Formula & Space group & Functional & Result \\
\hline
HfFeCoGa & F$\bar{4}$3m & r²SCAN & unit cell volume (Z = 4) 221.1 Å³ \\
CuFe3O6 & Ia-3 & r2SCAN+U & cell volume V 820.8 Å³; number of atoms in the cell 80 \\
Zr$_3$Os$_4$Al & R$\bar{3}$m & r²SCAN & unit cell volume (hexagonal axes, 24 atoms) 397.7 Å³ \\
GaVO4 & P3121 & r2SCAN+U & cell volume V 277.9 Å³; number of formula units Z 3 \\
WAl3 & I4/mmm & HSEsol & volume of the unit cell 117.5 Å³; number of formula units Z 2 \\
β-cristobalite-type GeO$_2$ & I$\bar{4}$2d & r2SCAN-L & volume of the unit cell 190.8 Å³; number of formula units Z 4 \\
gray As & R$\bar{3}$m & r2SCAN+D4 & volume of the conventional unit cell (hexagonal axes, 6 atoms) 132.4 Å³; volume per atom 22.06 Å³ \\
wurtz-stannite Li$_2$CdSnS$_4$ & - & r2SCAN+rVV10 & unit cell volume (Z = 2) 359.2 Å³ \\
Pb3Sn3S4Se2 & Cm & PET-OMAD-S (machine-learned potential) & volume of the unit cell 613.0 Å³; number of atoms in the cell 24 \\
Li$_2$AgPb & F$\bar{4}$3m & r²SCAN & unit-cell volume 299.4 Å³; number of formula units Z 4; volume per atom 18.71 Å³ \\
MgSnN$_2$ & P$\bar{4}$m2 & HSE & unit-cell volume (Z = 1) 55.16 Å³ \\
In$_2$GaP$_2$As & Cm & r2SCAN+D3(BJ)-ATM & volume of the conventional unit cell (Z = 2) 292.4 Å³ \\
InGeTe$_3$ & P$\bar{3}$1m & LDA & conventional cell volume (10 atoms) 304.0 Å³ \\
UPt$_2$P$_2$ & P4/nmm & GGA-PBEsol & volume of the unit cell 167.6 Å³; number of atoms in the cell 10 \\
CaSm$_2$FeS$_5$ & I4/mcm & r²SCAN & unit cell volume (Z = 4) 776.5 Å³; volume per atom 21.57 Å³ \\
Zn$_3$CdO$_8$ & R$\bar{3}$ & MACE-MPA-0 (machine-learned potential) & cell volume V (hexagonal axes, 36 atoms) 391.8 Å³ \\
TiMoSiC$_3$ & P3m1 & MS-B86bl & unit cell volume (12 atoms) 146.6 Å³ \\
CaBiPO$_6$ & P312 & GGA-PBEsol & cell volume V 111.0 Å³; number of atoms in the cell 9 \\
Ra2ZnGe2O7 & P-421m & r²SCAN & volume of the conventional unit cell 409.0 Å³; number of atoms in the cell 24 \\
GaAl$_2$PAs$_2$ & Imm2 & GGA-PBEsol & unit cell volume (Z = 2) 263.6 Å³; volume per atom 21.97 Å³ \\
InSe & P$\bar{6}$m2 & HSE06+D3 & volume of the conventional unit cell (4 atoms) 122.8 Å³; volume per atom 30.69 Å³ \\
Na4Cr5O12 & P-3 & PBE+U & cell volume V 229.3 Å³; number of atoms in the cell 21 \\
Ni$_4$SiGe & Imma & HSE & unit cell volume 278.1 Å³; number of formula units Z 4; volume per atom 11.59 Å³ \\
Sc6RuSe2 & P-62m & r²SCAN & cell volume V (Z = 1) 181.0 Å³ \\
AgAlSSe & Pm & vdW-DF-cx & unit cell volume (8 atoms) 178.0 Å³; volume per atom 22.26 Å³ \\
ZrNbSi$_2$ & Pmc2$_1$ & PET-OMat-S (machine-learned potential) & cell volume V 265.7 Å³; number of atoms in the cell 16 \\
Sc$_2$Ni$_2$Ge$_3$ & Cmcm & r²SCAN & unit-cell volume 439.8 Å³; number of atoms in the cell 28 \\
WMoN2 & Amm2 & r2SCAN+D3(BJ)+SOC & volume of the conventional unit cell 160.8 Å³; number of formula units Z 4 \\
Ta$_8$Cu & I4/mmm & r2SCAN+D3(BJ)-ATM+SOC & cell volume V 310.7 Å³; number of atoms in the cell 18 \\
KSr$_2$AsO & P4/mmm & HSE & unit-cell volume (5 atoms) 126.0 Å³ \\
Ge$_2$SSe & R$\bar{3}$m & rev-vdW-DF2 & cell volume (hexagonal axes, 12 atoms) 261.7 Å³ \\
Sn4SSe2Te & P4/mmm & LDA & cell volume V 209.2 Å³; number of formula units Z 1 \\